Computed values

According to r2SCAN meta-GGA, CsKO [C2/m] has an average in-plane electron effective mass (r2SCAN) of 0.42 m_0.